r²SCAN gives Na4Mg4Pb3 (I-4m2) an E_f of -0.19 eV atom⁻¹.

r2SCAN+U shifted to the HSE06 gap predicts that Cr3 O24 P6 Sb1 (P1) has a calculated onset–gap separation (E_onset − E_gap) of 0.01 eV, a direct absorption edge (α = 10 μm⁻¹) of 1.20 eV, an absorption coefficient at 589 nm from direct transitions of 15 per μm and an ideal solar conversion efficiency of a 0.5 micron thick PV cell without phonon-assisted absorption of 32.9 %.

r2SCAN+rVV10 with HSE06 band edges gives a phosphorus-on-sulfur substitution in Cs1 Cu1 S4 (P212121) (4a (0.15, 0.36, 0.85)) a no. of unpaired electrons for defect charge +1 of 0.00, a no. of unpaired electrons for defect charge 0 of 1 and a no. of unpaired electrons for defect charge -1 of 0.00.

r²SCAN predicts that Al1 Na1 O2 (Fd-3m) has a magnetic moment of 0.00 μB per atom.